Simulation summary

We ran r2SCAN+rVV10 on the (100) AsCs3F7 surface (space group P4/mbm) and found that its surface energy is 0.08 J/m2.

When amorphous Ga0.52Ge0.28Si0.2O1.74 is calculated with r2SCAN+rVV10 (remark: a learned potential made the glass; this method failed its lab check; its conductivities tend to be low), the Allen-Feldman thermal conductivity (600 K) is 0.762 W/(m K).